r2SCAN+U predicts that CrGeMoO6 in P42nm has a calculated energy gap of 1.42 eV.
r²SCAN predicts that Mg3Au2Al in Ibam has an ε<sub>1</sub> at 633 nm of -19 and an Im(ε) at 633 nm of 12.
r2SCAN shifted to the HSE06 gap gives BrCaHO in P6<sub>3</sub>mc a long-wavelength index of refraction of 1.75, a high-frequency relative permittivity of 3.08, an index of refraction at 589 nm of 1.78, a birefringence Δn at long wavelengths of 0.017, an optical birefringence at 589 nm of 0.016 and a reciprocal dispersive power of 41.
r2SCAN+rVV10 gives AsSbSr in P2<sub>1</sub>/m a distance between the nearest antimony and arsenic atoms of 2.56 Å and a distance between the nearest strontium and arsenic atoms of 3.09 Å.
r2SCAN+rVV10 with HSE06 band edges predicts that rhombohedral bismuth triiodide (0001) grown on cubic barium fluoride (111) has a valence band offset of BiI<sub>3</sub> with respect to BaF<sub>2</sub> of 2.12 eV.
G0W0+BSE predicts that Cs<sub>2</sub>RbGaF<sub>6</sub> (cesium rubidium gallium fluoride) in Fm-3m has a binding energy of the first direct exciton of 1.641 eV, a lowest dipole-allowed exciton energy of 8.964 eV and a 589 nm refractive index with excitonic contributions included of 1.501.
r²SCAN predicts that MnNi4 in I4/m has an Im ε<sub>inter</sub> at ħω = 3 eV of 12 and an Im ε<sub>inter</sub> at ħω = 5 eV of 7.1.
r²SCAN predicts that intermetallic Y<sub>2</sub>Ni<sub>16</sub>Al in R3m has a resistivity × MFP, worst axis of 18.4 ×10⁻¹⁶ Ω m² and a current spin polarization of 57 %.
r2SCAN+rVV10 predicts that RbLuBeSe<sub>3</sub> (rubidium lutetium beryllium selenide) in Cmcm has a distance between the nearest beryllium and selenium atoms of 2.23 Å, a distance between the nearest lutetium and selenium atoms of 2.76 Å and a distance between the nearest rubidium and selenium atoms of 3.43 Å.
r²SCAN gives intermetallic Nd<sub>3</sub>Mn<sub>4</sub>Sn<sub>4</sub> in Immm a partial DOS of Nd 5d states at E<sub>F</sub> per eV and Nd atom of 0.81, a partial DOS of Mn 3d states at E<sub>F</sub> per eV and Mn atom of 0.50, a partial DOS of Sn 5s states at E<sub>F</sub> per eV and Sn atom of 0.011 and a partial DOS of Sn 5p states at E<sub>F</sub> per eV and Sn atom of 0.14.
r2SCAN+rVV10 gives Na2Ca3PaSe6 in C2/m an E above hull of 7 meV/atom, an E<sub>coh</sub> per atom of 4.62 eV atom⁻¹, a mass density of 4.68 g cm⁻³ and a formation energy E<sub>f</sub> calculated with spin–orbit coupling (SOC) of -1.949 eV atom⁻¹.
HSE06 predicts that Mg6CrN5 in P63/mcm has a calculated energy gap of 2.15 eV.
r2SCAN+rVV10 gives ZrTiTe<sub>4</sub> (zirconium titanium telluride) in P2/m a bulk modulus B<sub>0</sub> of 29 GPa.
r2SCAN shifted to the HSE06 gap predicts that CsSr2NpO5 in Immm has a long-wavelength index of refraction of 1.86, a high-frequency relative permittivity of 3.47, an index of refraction at 589 nm of 1.89, a birefringence Δn at long wavelengths of 0.085, an optical birefringence at 589 nm of 0.090 and a reciprocal dispersive power of 39.
r2SCAN+rVV10 predicts that monoclinic Ba<sub>3</sub>As<sub>14</sub> (001) grown on monoclinic magnesium tungstate (010) has a work of separation W<sub>sep</sub> of 0.21 J m-2, a shortest distance across the interface of 2.87 Å and an interface dipole barrier of -0.44 eV.
r²SCAN gives Ba<sub>3</sub>MgO<sub>8</sub>Si<sub>2</sub> in P-3 an E above hull of 3 meV/atom, an E<sub>coh</sub> per atom of 6.07 eV atom⁻¹ and a mass density of 5.18 g cm⁻³.